Computed values

In<sub>2</sub>Ge<sub>2</sub>O<sub>7</sub>(010) (C2/m) grown on CuGaS<sub>2</sub>(101) (I-42d) by r2SCAN+rVV10 → ideal work of separation 0.870 J/m^2, shortest interatomic distance across the interface 1.95 Å, interface dipole barrier -0.130 eV
MnNbF<sub>6</sub> (P-1), (011) face, a half-occupied layer of F termination above 2 F and MnNb, from the bulk band edges by r2SCAN+U → surface electron affinity χ 4.39 eV
Rb<sub>2</sub>CuNiCl<sub>6</sub> (I4/mmm) by HSE → maximum absolute site-projected moment within Ni spheres 1.65 Bohr magnetons, maximum absolute site-projected moment within Cu spheres 0.61 Bohr magnetons
MgCd3Te4 (I-42m), temperature: 300, grain: 20 by Boltzmann equation in r2SCAN → average lattice thermal conductivity at 300 K from the Boltzmann transport equation with r2SCAN 4.51 W/mK, smallest eigenvalue of the κ<sub>L</sub> tensor at 300 K (r2SCAN-BTE) 4.41 W/mK, lattice thermal conductivity anisotropy ratio κ<sub>max</sub>/κ<sub>min</sub> at 300 K (BTE, r2SCAN) 1.04, mean relative spectral width of the phonon modes at 300 K from Boltzmann transport theory at the r²SCAN level 1.70 %, off-diagonal share of the lattice thermal conductivity at 300 K from r2SCAN Boltzmann transport 1.78 %, average lattice thermal conductivity at 300 K for a grain size of 20 nm (r2SCAN) 1.02 W/mK
LiNbPtHg (F-43m) by rSCAN → calculated E<sub>gap</sub> 0.80 eV
AlBNP (Pmc2<sub>1</sub>), (100) in-plane biaxial strain of +3% by SCAN+rVV10 → calculated E<sub>gap</sub> 0.91 eV
Ruddlesden-Popper distrontium stannate (I4/mmm) by LAK → volume 15.1 Å3/atom
cubic antiperovskite Ca<sub>3</sub>GeO (Pm-3m), ε_[001] = -0.75%, uniaxial by HSE → lowest Γ-point phonon frequency excluding acoustic modes (imaginary reported as negative) 106.7 cm^-1